Simulation summary

HSE06 gives Sc substituting for Sr in SrH2O2 (space group Pnma) (1 in 8) a theoretical widest gap near the Fermi level of 4.080 eV, a theoretical gap between filled and empty levels of 0.570 eV, a net spin moment of the cell of 1 μB and a largest spin moment on one atom of 0.025 μB.
r2SCAN with HSE06 band edges gives Sr on Zn's site in Sr9Cu2Zn4O14 (space group C2/m) (site 4i at 0.4 0 0.46) an emission width at 300 K (electron capture at charge +1) of 0.55 eV.
r2SCAN gives PbBaGeO4 (space group #19) a mean Bader basin volume (Ba) of 23.7 Å³, a mean Bader basin volume (Pb) of 26.2 Å³, a mean Bader basin volume (Ge) of 8.1 Å³ and a mean Bader basin volume (O) of 16.1 Å³.
r2SCAN+rVV10 shifted to the HSE06 gap gives AgCs2I3 (space group #62) a refractive index at long wavelengths of 1.87, an electronic permittivity of 3.49, a refractive index at 589 nm of 1.92, a birefringence at long wavelengths of 0.013, a birefringence at 589 nm of 0.019 and a Abbe number of 22.